With r2SCAN+U, we obtain for AgMnF3 in Pm-3m a magnetic moment per atom of 0.0 Bohr magnetons per atom. With rev-vdW-DF2, we obtain for Tl2SnP2S6 in P-3 a magnetic moment per atom of 0.0 Bohr magnetons per atom. With GGA-PBE, we obtain for Lu4Nb2O11 in P2 a magnetic moment per atom of 0.0 Bohr magnetons per atom. With r2SCAN+rVV10, we obtain for KAuTe in Pmma a magnetic moment per atom of 0.0 Bohr magnetons per atom. Calculations on ZrCoH3 in Cmcm with r²SCAN yield a magnetic moment per atom of 0.0 Bohr magnetons per atom. Calculations on MnFeO2 in R-3m with r²SCAN yield a magnetic moment per atom of 0.0 Bohr magnetons per atom. With HSE, we obtain for chalcopyrite CdSiAs2 in I-42d a magnetic moment per atom of 0.0 Bohr magnetons per atom. With r2SCAN+U+rVV10, we obtain for CsCrBrCl2 in P4/mbm a magnetic moment per atom of 0.8 Bohr magnetons per atom. Calculations on CaCu5-type YCu5 with r²SCAN yield a magnetic moment per atom of 0.0 Bohr magnetons per atom. With r2SCAN+D4, we obtain for (HF)4(ClF) in I4 a magnetic moment per atom of 0.0 Bohr magnetons per atom. Calculations on BaRhO3 in R-3c with r²SCAN yield a magnetic moment per atom of 0.2 Bohr magnetons per atom. Calculations on Li7CuO2(O2)4 in C2/m with GGA-PBE yield a magnetic moment per atom of 0.0 Bohr magnetons per atom.